Ag2MgO4 (I41/amd)
functional: r2SCAN meta-GGA
unit-cell volume: 375.5 Å³
number of formula units Z: 4